DFT results

Calculations on monolayer WS2 on RuAl(110) with r2SCAN+rVV10 yield an unrelaxed work of separation W_sep of 1.288 J m⁻², an interface distance d of 2.396 Å, a contact work function of 4.860 eV and a shift of the vacuum level caused by the 2D overlayer of -0.219 eV.

Calculations on 1L-MoSSe (Se side down) contacted by Mo(111) with r2SCAN+rVV10 yield an unrelaxed work of separation W_sep of 1.592 J m⁻², an interface distance d of 2.051 Å, a contact work function of 4.034 eV and a shift of the vacuum level caused by the 2D overlayer of 1.018 eV.

Calculations on monolayer GeS on ZrC(100) with r2SCAN+rVV10 (remark: the sheet didn't stay whole) yield an unrelaxed work of separation W_sep of 0.921 J m⁻², an interface distance d of 2.792 Å, a contact work function of 3.990 eV and a shift of the vacuum level caused by the 2D overlayer of 0.512 eV.

With r2SCAN+rVV10, we obtain for 1L-Bi₂Se₃ contacted by TaSe₂ an unrelaxed work of separation W_sep of 0.265 J m⁻², an interface distance d of 3.32 Å, a contact work function of 5.61 eV and a shift of the vacuum level caused by the 2D overlayer of -0.120 eV.